Simulation summary

## Sr₃Cr₂NbO₉ (P3̄m1, #164)
r2SCAN+U results
electric field gradient V_zz at Cr: -4.36 ×10²¹ V/m²
electric field gradient asymmetry η at the chromium nucleus: 0.28
magnitude of the Cr quadrupole coupling constant: 15.8 MHz
highest nuclear quadrupole resonance frequency of chromium: 8.01 MHz
electric field gradient V_zz at Nb: -1.06 ×10²¹ V/m²
electric field gradient asymmetry η at the niobium nucleus: 0.28

## Ca₄Mg₄Fe₃H₂₂ (P4̄3m, #215)
r²SCAN results
F_vib(50 K): 151 meV per atom
F_vib(100 K): 150 meV per atom
F_vib(200 K): 145 meV per atom
F_vib(298 K): 135 meV per atom
F_vib(600 K): 83 meV per atom
F_vib(1000 K): -29 meV per atom

## La2MnZnN (P4/mmm)
r²SCAN results
a: 5.289 Å
lattice parameter c: 3.814 Å
mass density: 6.415 g/cc
average nearest-neighbor distance: 2.473 Å

## Ba₂MgAsP (Cmc2₁, #36)
r2SCAN+rVV10 shifted to the HSE06 gap results
n_a(589 nm): 3.36
b-axis refractive index at 589 nm: 3.32
index of refraction along c at a wavelength of 589 nm: 3.44

## La₂Rh₂Ga (Cmce, #64)
r²SCAN results
CIE L*: 77
CIE 1976 a* coordinate: 0.00
colour coordinate b*: 0.00
CIELAB chroma: 1

## TiV₃C (Pnma, #62)
r²SCAN results
optical reflectivity R at 450 nm: 52 %
optical reflectivity R at 550 nm: 52 %
optical reflectivity R at 633 nm: 56 %
optical reflectivity R at 650 nm: 56 %

## ScMn₁₁B (P1, #1)
r²SCAN results
shortest Mn–B distance: 2.29 Å
shortest Mn–Mn distance: 2.32 Å
shortest Sc–Mn distance: 2.98 Å

## Ba₈Bi₄O₁₇ (I4mm, #107)
r²SCAN results
average Bader volume of Ba: 25.5 Å^3
average Bader volume of Bi: 14.4 Å^3
average Bader volume of O: 16.2 Å^3

## Ni₄In (I4/m, #87)
r²SCAN results
avg. Im ε_inter for λ from 800 to 2500 nm: 40

## zinc gallium sulfide (ZnGa₂S₄) (P4̄2m, #111), H in an interstitial position (Hᵢ), in the growth limit that most favours this defect
r2SCAN with HSE06 band edges results
formation energy at the VBM for charge state +1: -0.40 eV
formation energy at the VBM for charge state -1: 4.50 eV

## LiCaSb (F4̄3m, #216), (110) surface plane
r²SCAN results
VBM depth below vacuum: 4.1 eV

## MgHg₃S₄ (I4̄2m, #121)
MACE-MPA-0 (machine-learned potential) results
V/N: 26 Å³/atom